Computed values

r2SCAN+rVV10 gives AgAuSb4 [No. 10] an electrons per atom (filled shells, Sb 5p) of 3.3 and a band centre from the Fermi level (filled shells, Sb 5p) of -3.20 eV.

r2SCAN+U gives Zn2VWO6 [No. 14] an electrons per atom (filled shells, Zn 3d) of 9.9, a band centre from the valence band top (filled shells, Zn 3d) of -6.29 eV, an electrons per atom (filled shells, V 3d) of 3.1, a band centre from the valence band top (filled shells, V 3d) of -2.32 eV, an electrons per atom (filled shells, W 5d) of 3.2 and a band centre from the valence band top (filled shells, W 5d) of -5.25 eV.

r2SCAN+rVV10 predicts that CePtSb [No. 216] has an electrons per atom (filled shells, Sb 5s) of 1.5, a band centre from the valence band top (filled shells, Sb 5s) of -9.95 eV, an electrons per atom (filled shells, Sb 5p) of 3.5 and a band centre from the valence band top (filled shells, Sb 5p) of -3.17 eV.

r2SCAN+rVV10 gives C15H18ClIN2O2Pt [No. 2] an electrons per atom (filled shells, Cl 3p) of 5.5 and a band centre from the valence band top (filled shells, Cl 3p) of -1.87 eV.

r2SCAN meta-GGA predicts that YPd5Al [No. 123] has an electrons per atom (filled shells, Y 4d) of 2.0, a band centre from the Fermi level (filled shells, Y 4d) of -2.62 eV, an electrons per atom (filled shells, Pd 4d) of 9.4, a band centre from the Fermi level (filled shells, Pd 4d) of -2.61 eV, an electrons per atom (filled shells, Al 3p) of 2.0 and a band centre from the Fermi level (filled shells, Al 3p) of -2.98 eV.

r2SCAN meta-GGA gives Ta3C2 [R-3c] an electrons per atom (filled shells, Ta 5d) of 3.8, a band centre from the Fermi level (filled shells, Ta 5d) of -3.61 eV, an electrons per atom (filled shells, C 2p) of 3.3 and a band centre from the Fermi level (filled shells, C 2p) of -4.86 eV.

r2SCAN+U predicts that MnIn2O5 [Pnma] has an electrons per atom (filled shells, Mn 3d) of 4.8, a band centre from the valence band top (filled shells, Mn 3d) of -3.84 eV, an electrons per atom (filled shells, In 5s) of 0.6, a band centre from the valence band top (filled shells, In 5s) of -5.07 eV, an electrons per atom (filled shells, In 5p) of 0.7 and a band centre from the valence band top (filled shells, In 5p) of -3.37 eV.

r2SCAN+rVV10 gives NiCoMnTe3 [No. 11] an electrons per atom (filled shells, Te 5s) of 1.9, a band centre from the Fermi level (filled shells, Te 5s) of -11.65 eV, an electrons per atom (filled shells, Te 5p) of 4.4 and a band centre from the Fermi level (filled shells, Te 5p) of -3.35 eV.

r2SCAN+rVV10 gives TeS7Cl2 [No. 62] an electrons per atom (filled shells, Te 5s) of 1.9, a band centre from the valence band top (filled shells, Te 5s) of -11.02 eV, an electrons per atom (filled shells, Te 5p) of 3.1, an electrons per atom (filled shells, S 3p) of 4.1, an electrons per atom (filled shells, Cl 3p) of 5.4 and a band centre from the valence band top (filled shells, Cl 3p) of -2.24 eV.

r2SCAN meta-GGA predicts that La2MgAu4Sn [No. 164] has an electrons per atom (filled shells, La 5d) of 2.3, a band centre from the Fermi level (filled shells, La 5d) of -2.63 eV, an electrons per atom (filled shells, La 4f) of 0.2, a band centre from the Fermi level (filled shells, La 4f) of -2.38 eV, an electrons per atom (filled shells, Au 5d) of 9.6 and a band centre from the Fermi level (filled shells, Au 5d) of -4.74 eV.

r2SCAN meta-GGA gives YbCo2Al8 [No. 55] an electrons per atom (filled shells, Yb 5d) of 2.2, a band centre from the Fermi level (filled shells, Yb 5d) of -3.45 eV, an electrons per atom (filled shells, Yb 4f) of 13.7, a band centre from the Fermi level (filled shells, Yb 4f) of -0.48 eV, an electrons per atom (filled shells, Co 3d) of 8.1 and a band centre from the Fermi level (filled shells, Co 3d) of -2.09 eV.

r2SCAN+U gives BaFe(SeO4)2 [No. 2] an electrons per atom (filled shells, O 2p) of 4.9 and a band centre from the valence band top (filled shells, O 2p) of -4.23 eV.

r2SCAN meta-GGA predicts that Hf3TaV8 [No. 156] has an electrons per atom (filled shells, Hf 5d) of 3.1, a band centre from the Fermi level (filled shells, Hf 5d) of -1.31 eV, an electrons per atom (filled shells, Ta 5d) of 4.0, a band centre from the Fermi level (filled shells, Ta 5d) of -1.37 eV, an electrons per atom (filled shells, V 3d) of 4.0 and a band centre from the Fermi level (filled shells, V 3d) of -1.18 eV.

r2SCAN+rVV10 predicts that coloradoite (mercury telluride) has an electrons per atom (filled shells, Hg 5d) of 10, a band centre from the Fermi level (filled shells, Hg 5d) of -7.08 eV, an electrons per atom (filled shells, Te 5s) of 1.9, a band centre from the Fermi level (filled shells, Te 5s) of -11.36 eV, an electrons per atom (filled shells, Te 5p) of 4.8 and a band centre from the Fermi level (filled shells, Te 5p) of -2.49 eV.

r2SCAN meta-GGA gives Ba2PN3 [P-1] an electrons per atom (filled shells, Ba 5p) of 5.9, a band centre from the valence band top (filled shells, Ba 5p) of -12.28 eV, an electrons per atom (filled shells, P 3p) of 1.3, a band centre from the valence band top (filled shells, P 3p) of -4.87 eV, an electrons per atom (filled shells, N 2p) of 4.5 and a band centre from the valence band top (filled shells, N 2p) of -2.27 eV.

r2SCAN meta-GGA gives TbNiGe [No. 62] an electrons per atom (filled shells, Tb 5d) of 2.2, a band centre from the Fermi level (filled shells, Tb 5d) of -2.60 eV, an electrons per atom (filled shells, Ni 3d) of 8.8, a band centre from the Fermi level (filled shells, Ni 3d) of -1.80 eV, an electrons per atom (filled shells, Ge 4s) of 1.4 and a band centre from the Fermi level (filled shells, Ge 4s) of -8.89 eV.

r2SCAN+rVV10 gives C24H28B2N16O2Sr [No. 2] an electrons per atom (filled shells, N 2p) of 3.6, a band centre from the valence band top (filled shells, N 2p) of -4.48 eV, an electrons per atom (filled shells, H 1s) of 0.7 and a band centre from the valence band top (filled shells, H 1s) of -6.50 eV.

r2SCAN meta-GGA predicts that RhAu5 [No. 38] has an electrons per atom (filled shells, Rh 4d) of 8.4, a band centre from the Fermi level (filled shells, Rh 4d) of -1.82 eV, an electrons per atom (filled shells, Au 5d) of 9.7 and a band centre from the Fermi level (filled shells, Au 5d) of -4.26 eV.

r2SCAN meta-GGA gives La5Sc3 [No. 65] an electrons per atom (filled shells, La 5d) of 2.6, a band centre from the Fermi level (filled shells, La 5d) of -0.96 eV, an electrons per atom (filled shells, La 4f) of 0.1, an electrons per atom (filled shells, Sc 3d) of 1.6 and a band centre from the Fermi level (filled shells, Sc 3d) of -0.66 eV.

r2SCAN+rVV10 gives C15H10ClN3O5 [No. 2] an electrons per atom (filled shells, C 2p) of 2.6, a band centre from the valence band top (filled shells, C 2p) of -5.67 eV, an electrons per atom (filled shells, H 1s) of 0.6, a band centre from the valence band top (filled shells, H 1s) of -6.61 eV, an electrons per atom (filled shells, O 2p) of 4.4 and a band centre from the valence band top (filled shells, O 2p) of -4.65 eV.

r2SCAN meta-GGA gives La2Pd3Ge2 [No. 12] an electrons per atom (filled shells, La 5d) of 2.1, a band centre from the Fermi level (filled shells, La 5d) of -2.31 eV, an electrons per atom (filled shells, La 4f) of 0.2, a band centre from the Fermi level (filled shells, La 4f) of -1.88 eV, an electrons per atom (filled shells, Pd 4d) of 9.2 and a band centre from the Fermi level (filled shells, Pd 4d) of -3.17 eV.

r2SCAN meta-GGA predicts that MgRh6GeAs3 [No. 187] has an electrons per atom (filled shells, Rh 4d) of 8.3, a band centre from the Fermi level (filled shells, Rh 4d) of -2.87 eV, an electrons per atom (filled shells, Ge 4s) of 1.4, a band centre from the Fermi level (filled shells, Ge 4s) of -9.80 eV, an electrons per atom (filled shells, Ge 4p) of 2.7 and a band centre from the Fermi level (filled shells, Ge 4p) of -4.60 eV.

r2SCAN+rVV10 predicts that Pb5SnS6 [No. 12] has an electrons per atom (filled shells, S 3p) of 4.7 and a band centre from the valence band top (filled shells, S 3p) of -3.12 eV.

r2SCAN meta-GGA gives TiPd12Bi3 [No. 123] an electrons per atom (filled shells, Ti 3d) of 2.6, a band centre from the Fermi level (filled shells, Ti 3d) of -2.80 eV, an electrons per atom (filled shells, Pd 4d) of 9.3, a band centre from the Fermi level (filled shells, Pd 4d) of -3.04 eV, an electrons per atom (filled shells, Bi 6s) of 1.7 and a band centre from the Fermi level (filled shells, Bi 6s) of -11.51 eV.